Computed values

[r2SCAN] rutile germania [P42/mnm], Ga–Sb complex (Ga_Ge–Sb_Ge): lowest energy found at a separation of 4.41 Å relative to the nearest-neighbor pair (charge state 0) = 0.18 eV
[r2SCAN] bixbyite indium(III) oxide, Ti–vacancy complex (Ti_In–Vac_O): lowest energy found at a separation of 3.83 Å relative to the nearest-neighbor pair (charge state +3) = 0.31 eV, lowest energy found at a separation of 4.03 Å relative to the nearest-neighbor pair (charge state +3) = 0.25 eV, lowest energy found at a separation of 4.28 Å relative to the nearest-neighbor pair (charge state +3) = 0.19 eV, lowest energy found at a separation of 4.3 Å relative to the nearest-neighbor pair (charge state +3) = 0.15 eV, lowest energy found at a separation of 4.31 Å relative to the nearest-neighbor pair (charge state +3) = 0.27 eV, lowest energy found at a separation of 4.34 Å relative to the nearest-neighbor pair (charge state +3) = 0.28 eV
[r2SCAN] diamond-cubic Ge [Fd-3m], B on Ge's site next to Sn on Ge's site: lowest energy found at a separation of 4.01 Å relative to the nearest-neighbor pair (charge state -1) = 0.10 eV, lowest energy found at a separation of 4.71 Å relative to the nearest-neighbor pair (charge state -1) = 0.15 eV, lowest energy found at a separation of 5.68 Å relative to the nearest-neighbor pair (charge state -1) = 0.13 eV